{"formula": "Bi2Zn4IBr", "sg": "I-4", "xc": "PET-OMAD-S (machine-learned potential)", "elastic constant C44 [GPa]": 11.23, "Poisson's ratio (Hill average)": 0.348, "longitudinal speed of sound in a polycrystal [km/s]": 2.639, "transverse speed of sound in a polycrystal [km/s]": 1.275, "elastic Debye temperature [K]": 136.7}